{"formula": "Li2Au", "sg": "Pnma", "xc": "PET-OMAD-S (machine-learned potential)", "unit cell volume (12 atoms) [Å³]": 178.8}
{"formula": "CdFeNiO4", "sg": "Cmcm", "xc": "PBE+U", "unit-cell volume (Z = 4) [Å³]": 362.0}
{"formula": "Ga2ZnY3", "sg": "I4/mmm", "xc": "r2SCAN", "volume of the unit cell [Å³]": 542.5, "number of formula units Z": 4}
{"formula": "CoCN2", "sg": "P63/mmc", "xc": "r2SCAN", "conventional cell volume [Å³]": 70.75, "number of formula units Z": 2}
{"formula": "RuCo2La8", "sg": "C2/m", "xc": "r2SCAN", "volume of the conventional unit cell [Å³]": 691.9, "number of formula units Z": 2}
{"formula": "GeSi9", "sg": "Cm", "xc": "SevenNet-l3i5 (machine-learned potential)", "unit-cell volume (20 atoms) [Å³]": 414.6}
{"formula": "CrB-type GaLa", "sg": "Cmcm", "xc": "r2SCAN", "unit cell volume (Z = 4) [Å³]": 224.3}
{"formula": "IrTh2Cl2", "sg": "P-3m1", "xc": "r²SCAN+rVV10", "unit cell volume (Z = 1) [Å³]": 140.6}
{"formula": "Ti8C2N3", "sg": "C2/m", "xc": "PBEsol", "unit cell volume [Å³]": 301.5, "number of atoms in the cell": 26, "volume per atom [Å³]": 11.59}
{"formula": "ZnCu2Au", "sg": "F222", "xc": "OFR2", "volume of the unit cell [Å³]": 213.1, "number of formula units Z": 4}
{"formula": "NpPaO2F6", "sg": "R-3", "xc": "r2SCAN", "cell volume (hexagonal axes, 30 atoms) [Å³]": 391.5}
{"formula": "RuCu", "sg": "P-6m2", "xc": "PBEsol", "cell volume V [Å³]": 25.30, "number of atoms in the cell": 2, "volume per atom [Å³]": 12.65}